{"compound": "C14H13N3O3", "space_group": "Cc", "method": "r²SCAN+rVV10", "number of electrons in occupied 2p states per C atom": 2.6, "occupied C 2p band centre relative to the VBM [eV]": -5.65, "number of electrons in occupied 1s states per H atom": 0.6, "occupied H 1s band centre relative to the VBM [eV]": -6.57, "number of electrons in occupied 2p states per O atom": 4.5, "occupied O 2p band centre relative to the VBM [eV]": -4.54}
{"compound": "O8 P2 Si1 Sn1", "space_group": "No. 12", "method": "r2SCAN", "number of electrons in occupied 5s states per Sn atom": 1.9, "occupied Sn 5s band centre relative to the VBM [eV]": -3.11, "number of electrons in occupied 5p states per Sn atom": 0.8, "occupied Sn 5p band centre relative to the VBM [eV]": -3.80, "number of electrons in occupied 3p states per Si atom": 1.0, "occupied Si 3p band centre relative to the VBM [eV]": -7.65}